Compound; Space group; Theory; Logarithmic volume derivative of the magnetic moment; Bulk modulus B [GPa]
Ti5Nb2O14; Cmmm; r2SCAN+U; 0.63; 224
BaRh; R-3m, no. 166; r2SCAN+rVV10; -0.28; 16.4